First-principles data

Within TM, AgInNi (F-43m, #216) is found to have a unit cell volume (Z = 4) of 214.7 Å³.

Within r2SCAN, AuGaNb3 (P213, #198) is found to have a cell volume of 341.2 Å³ and a number of formula units Z of 4.